According to BEEF-vdW, interstitial H in DyHfGa6 (space group Fm-3m) (remark: 4f moments left out) has a binding energy E_b of one inserted H atom of -1.00 eV, a ΔV_rel(H_i) of 6.0 Å³ and a net cell magnetic moment change ΔM for one added H atom of 0.00 μ_B.